TiWMoIr (F-43m) by DFT (PBEsol) => average volume per atom 15.0 A^3/atom
NiAsO4·H2O (C2/c) by r2SCAN+U => calculated electronic band gap 0.97 eV
Sr4In2N (I41/amd) by DFT (r2SCAN) => plasma energy 2.05 eV, RMS Fermi velocity 3.22 ×10⁵ m/s, product of resistivity and mean free path 41.3 ×10⁻¹⁶ Ω m², minimum unscreened plasma frequency 1.07 eV, maximum plasma frequency 2.39 eV, best-axis ρλ 29.9 ×10⁻¹⁶ Ω m²
Sr7Zr(BO3)6 (R-3), Li atom occupying a Sr lattice site, Wyck. 18f, x/a = 0.04, y/b = 0.46, z/c = 0.32 by r2SCAN with HSE06 band edges (remark: further charges may be stable) => number of unpaired electrons per defect of charge 0 1, number of unpaired electrons per defect of charge -1 0.00
C2H3ON5 (P21/m) by r2SCAN+rVV10 shifted to the HSE06 gap => nb(589 nm) 1.48, nc(589 nm) 1.85, refractive index along a* (λ = 589 nm) 1.91
Mn2ScInO6 (R3) by r2SCAN+U => 298 K rms displacement ⟨u_c²⟩^(1/2) of oxygen atoms 0.079 Å, rms vibrational amplitude of oxygen in a direction perpendicular to c at 298 K 0.073 Å
MgCd2Hg2Te5 (Imm2) by GW (G0W0@r2SCAN) => calculated direct band gap 1.055 eV
beta-WP2, Zr atom occupying a W lattice site, on 1 of 12 sublattice sites by hybrid DFT (HSE06) => energy of substitution -1.03 eV
CaMg5Bi4 (P-3m1), calculated at 300 K by r2SCAN+rVV10 => phonon frequency at which cumulative κ_lat reaches 50% of the total 36 cm⁻¹, phonon frequency at which cumulative κ_lat reaches 90% of the total 78 cm⁻¹
SrO2 (Pnma), electrons by HSE06 + spin-orbit coupling => thermoelectric power (TEP) at 600 K with doping of 1e+18 per cubic centimetre -652 μV K⁻¹, thermoelectric power (TEP) at 600 K with doping of 1e+19 per cubic centimetre -455 μV K⁻¹, thermoelectric power (TEP) at 600 K with doping of 1e+20 per cubic centimetre -262 μV K⁻¹, thermoelectric power (TEP) at 600 K with doping of 1e+21 per cubic centimetre -99 μV K⁻¹
ZnNiGaO4 (C2/c) by r2SCAN+U shifted to the HSE06 gap => calculated E_onset − Eg 0.31 eV, lowest photon energy with direct absorption coefficient α_dir ≥ 10 μm⁻¹ 2.35 eV, direct optical absorption coefficient α at λ = 589 nm 0.00 per μm, photovoltaic efficiency limit of a 0.5 μm film from direct optical transitions 15.1 %
Pm-3m ZrRh3(100) on I-42m Cu2ZnGeSe4(001) by r2SCAN+rVV10 => d_min (film–substrate) 2.42 Å, interface dipole 0.08 eV
Ca2Ir4GeAs3 (P-4m2) by DFT (r2SCAN) => unscreened free-carrier plasma energy ħω_p 3.67 eV, minimum unscreened plasma energy over polarizations 2.03 eV, energy of the lowest plasmon mode 19.40 eV, quasi-static Q_LSPR (−ε1/ε2) at 633 nm 0.14, solar absorptivity of the opaque material 44 %, VLT (10 nm film) 35 %
Ca3TaO6 (R-3), neutral O vacancy (site 2 of 2), vs. pure elements, 40 atoms/cell by DFT (r2SCAN) => formation energy E_f -1.00 eV
Ca2TeSe2 (I4/mmm) by hybrid DFT (HSE06) => calculated electronic band gap 0.93 eV
Gd2SiI2 (P-3m1) by r2SCAN+rVV10 => electron effective mass m* 0.37 m_0
Ba3ScBi3 (P21/c) by r2SCAN+rVV10 => 11 component of the elastic stiffness tensor in Voigt notation 49.8 GPa, 12 component of the elastic stiffness tensor in Voigt notation 20.8 GPa, 13 component of the elastic stiffness tensor in Voigt notation 19.2 GPa, 22 component of the elastic stiffness tensor in Voigt notation 40.5 GPa, 23 component of the elastic stiffness tensor in Voigt notation 19.6 GPa, 33 component of the elastic stiffness tensor in Voigt notation 49.2 GPa
melt-quenched amorphous Al-O-N (N/(N+O) = 0.43) by r2SCAN+rVV10 (remark: a learned potential made the glass) => mean Z*_Al 2.66 e, mean Z*_N -2.31 e, mean Z*_O -2.03 e
CsRb5O2 (Amm2) by r2SCAN+rVV10 => Rb–O nearest-neighbor distance 2.71 Å, Cs–O nearest-neighbor distance 2.78 Å
PtInTe4 (C2/m) by r2SCAN+rVV10 => DOS at EF 0.38 per eV per atom
Ca6P2N (P21/c) by r2SCAN+rVV10 => heat of formation -1.03 eV/atom
Ti6Co5Ir (Immm) by DFT (r2SCAN) => Ti–Co nearest-neighbor distance 2.58 Å, Ti–Ir nearest-neighbor distance 2.63 Å
Ag2Ga2Te3Se (C2), Tb atom occupying an Ag lattice site by hybrid DFT (HSE06) (remark: further charges may be stable; 4f levels left out) => (2+/0) defect level above the top of the valence band 1.02 eV, (2+/0) defect level below the bottom of the conduction band 0.23 eV
YB3O6 (I-42d) by r2SCAN+rVV10 => magnetic moment per atom 0.00 μ_B/atom
BaHfV2O8 (P-3m1) by hybrid DFT (HSE06) => calculated direct band gap 4.723 eV
TaMoReSe6 (Cm), sheet, 3 layers by HSE06+D3 => energy of cleavage 0.36 J m⁻²
Au2Zn (I4/mmm) by DFT (r2SCAN) => density of states at the Fermi level with spin-orbit coupling 0.25 per eV per atom
Ba2IrO6 (P63mc) by DFT (r2SCAN) => shear elastic modulus 32.2 GPa, Young's modulus 84.6 GPa, ν 0.31, mass density 7.08 g/cm³, B 75.3 GPa, universal anisotropy index (5G_V/GR + KV/KR − 6) 0.05
Na2RaCoV2O8 (P-3) by r2SCAN+U => in-plane (ab) electron effective mass 2.1 m_0, electron effective mass along c 18 m_0
Ca3InO (Pm-3m) by DFT (LDA) => DOS within ~0.4 eV of EF 0.562 states/eV per atom
CaVB4 (P6/mmm) by DFT (r2SCAN) => 450 nm reflectance 48 %, 550 nm reflectance 43 %, 633 nm reflectance 45 %, 650 nm reflectance 46 %
CrFeIr6 (Pmma) by BEEF-vdW (remark: not the ground state) => magnetic moment per atom 0.52 μ_B/atom